Computed values

Task: estimate the r2SCAN+rVV10 result for a rhombohedral Ti8C5 (01-12)/α-W (100) junction.
Answer: work of separation 6.42 J/m², shortest distance across 2.02 Å and contact potential -0.393 eV

Task: estimate the r2SCAN+rVV10 result for a cubic HfO2 (111)/hexagonal GaN (10-10) junction.
Answer: work of separation 1.75 J/m², shortest distance across 1.92 Å and interface dipole -0.0834 eV

Task: estimate the r2SCAN+rVV10 result for a monoclinic CuAl (11-2)/rhombohedral KSmS2 (10-14) junction (remark: this method failed a lab check: work of separation).
Answer: work of separation 0.95 J/m²

Task: estimate the r2SCAN+rVV10 result for R32 Ni3S2(10-11) on P63/mmc CuScO2(11-20) (remark: this method failed a lab check: work of separation).
Answer: work of separation 0.923 J/m²

Task: estimate the r2SCAN+rVV10 result for Nb(110) on HfO2(001) (tetragonal zirconia structure) (remark: this method failed a lab check: a work of adhesion's change between two substrates).
Answer: work of separation 2.37 J/m², work of adhesion (at most twice the metal's surface energy) 2.37 J/m² and contact angle 93 degrees

Q: What does r2SCAN+rVV10 give for bilayer LuSe3 (remark: this method failed a lab check: work of separation)?
A: The work of separation is 0.385 J/m².

Q: What does r2SCAN+rVV10 give for R-3m CuCrO2(1-102) on F-43m InP(100)?
A: The work of separation is 0.901 J/m², the shortest distance across is 2.17 Å and the interface dipole is -0.0698 eV.

Q: What does r2SCAN+rVV10 give for Pnma Ca2Sn(001) on Fm-3m SrO(100)?
A: The work of separation is 0.63 J/m², the shortest distance across is 2.36 Å and the interface dipole is 2.18 eV.

Q: What does r2SCAN+rVV10 give for a tetragonal AgAlSe2 (101)/cubic Gd3Ga5O12 (110) junction?
A: The work of separation is 1.69 J/m², the shortest distance across is 1.75 Å and the interface dipole is 2.24 eV.

Q: What does r2SCAN+rVV10 give for Im-3m Ta(111) on P63/mmc K3Sb(10-10) (remark: this method failed a lab check: work of separation)?
A: The work of separation is 1.02 J/m².

Q: What does r2SCAN+rVV10 give for Pmmn Cu3Sn(100) on R-3c LaAlO3(0001) (remark: this method failed a lab check: work of separation)?
A: The work of separation is 0.621 J/m².

Task: estimate the r2SCAN+rVV10 result for a hexagonal LiPd (0001)/trigonal Sb2Te (0001) junction.
Answer: work of separation 1.55 J/m², shortest distance across 2.54 Å and contact potential 0.945 eV